Simulation summary

Calculations on Ca2Cu3As (space group R-3m) with DFT (PBEsol) yield a volume of the conventional unit cell (hexagonal axes, Z = 3) of 307.4 Å³.
With r²SCAN+U, we obtain for Tl2NiHfO6 (space group R3) a conventional cell volume (hexagonal axes) of 375.9 Å³ and a number of formula units Z of 3.
Calculations on Ni2CuIn (space group P-6m2) with DFT (r2SCAN) yield a unit cell volume of 180.9 Å³ and a number of formula units Z of 3.
With DFT (r2SCAN), we obtain for MgMn3O4 (space group P-43m) a conventional cell volume of 100.6 Å³ and a number of formula units Z of 1.
With DFT (r2SCAN), we obtain for Ba2NiThO6 (space group Fm-3m) a unit cell volume of 575.2 Å³ and a number of atoms in the cell of 40.
Calculations on NaBC (space group P63/mmc) with DFT (r2SCAN) yield a volume of the unit cell of 56.70 Å³, a number of formula units Z of 2 and a volume per atom of 9.450 Å³.
With r²SCAN+SOC, we obtain for Sc3Ir2Mg3 (space group P-62m) a cell volume (8 atoms) of 158.0 Å³ and a volume per atom of 19.75 Å³.
With DFT (r2SCAN), we obtain for LiHBrI (space group Pm) a unit cell volume of 113.8 Å³ and a number of formula units Z of 1.
With rSCAN, we obtain for L12 TiCo3 (remark: doubtful) a volume of the unit cell (4 atoms) of 45.87 Å³ and a volume per atom of 11.47 Å³.
Calculations on strontium indate (space group P6322) with DFT (r2SCAN) yield a volume of the unit cell (Z = 2) of 252.6 Å³ and a volume per atom of 18.04 Å³.
With r²SCAN+U+rVV10, we obtain for KMnO2 (space group Pnma) a conventional cell volume of 211.7 Å³ and a number of formula units Z of 4.
With PET-OMat-S+D3(BJ) (machine-learned potential), we obtain for C16H12N8O2 (space group P-1) a conventional cell volume of 367.9 Å³ and a number of formula units Z of 1.